{"compound": "GaPt₂Ag₄Si", "space_group": "P-6m2", "method": "HISS", "volume of the unit cell (Z = 1) [Å³]": 138.7, "volume per atom [Å³]": 17.34}
{"compound": "MgO", "space_group": "Fm-3m", "method": "LAK", "volume of the unit cell [Å³]": 74.26, "number of atoms in the cell": 8}